Simulation summary

S (space group P3121) was studied in r²SCAN+D4, where its volume of the conventional unit cell (3 atoms) equals 76.05 Å³.

Within SevenNet-0 (machine-learned potential), Lu3ScO6 (space group R-3) is found to have a volume of the conventional unit cell (hexagonal axes) of 809.7 Å³, a number of atoms in the cell of 60 and a volume per atom of 13.49 Å³.